[r2SCAN] Cd4SeS3 (Pmn21): mean static permittivity = 9.0, mean polar phonon = 34 meV, mean phonon = 20 meV
[r2SCAN] wurtzite-derived Zn2PN3: mean static permittivity = 10.4, mean polar phonon = 84 meV, mean phonon = 58 meV
[r2SCAN] wurtzite-stannite Cu2HgGeS4 (Pmn21): mean static permittivity = 14.1, mean polar phonon = 22 meV, mean phonon = 24 meV
[r2SCAN] CaZnP (C2/m): mean static permittivity = 17.5, mean polar phonon = 37 meV, mean phonon = 23 meV